DFT (r2SCAN) predicts that Li2IrF6 (dilithium hexafluoroiridate) in P4_2/mnm (remark: has imaginary modes) has a largest imaginary phonon frequency of -309 1/cm, a maximum phonon frequency of 638 1/cm and a frequency of the uppermost LO branch as q → 0 of 635 1/cm.

r2SCAN+rVV10 predicts that Bi3AsS3 in P2_1/m (remark: has imaginary modes) has a largest imaginary phonon frequency of -46 1/cm and a maximum phonon frequency of 310 1/cm.

r2SCAN+U gives WO(PO4) in C2/c (remark: has imaginary modes) a largest imaginary phonon frequency of -102 1/cm, a maximum phonon frequency of 1202 1/cm and a frequency of the uppermost LO branch as q → 0 of 1194 1/cm.

DFT (r2SCAN) gives Ti3MoN4 in Pm-3m (remark: has imaginary modes) a largest imaginary phonon frequency of -106 1/cm and a maximum phonon frequency of 650 1/cm.

r2SCAN+rVV10 gives SrLaAsO in Pmc21 (remark: has imaginary modes) a largest imaginary phonon frequency of -13 1/cm, a maximum phonon frequency of 428 1/cm and a frequency of the uppermost LO branch as q → 0 of 414 1/cm.

r2SCAN+U predicts that Ca3CoMnO6 in C2/c (remark: has imaginary modes) has a largest imaginary phonon frequency of -83 1/cm and a maximum phonon frequency of 675 1/cm.

r2SCAN+U gives NiSb(PO4)2 in P2_1/m (remark: has imaginary modes) a largest imaginary phonon frequency of -191 1/cm.

DFT (r2SCAN) gives LaP3O9 in C2221 (remark: has imaginary modes) a largest imaginary phonon frequency of -17 1/cm, a maximum phonon frequency of 1358 1/cm and a frequency of the uppermost LO branch as q → 0 of 1353 1/cm.

DFT (r2SCAN) gives delta-WN in P-6m2 (remark: has imaginary modes) a largest imaginary phonon frequency of -214 1/cm and a maximum phonon frequency of 581 1/cm.

DFT (r2SCAN) gives PbTiO4 in I4_1md (remark: has imaginary modes) a largest imaginary phonon frequency of -57 1/cm and a maximum phonon frequency of 734 1/cm.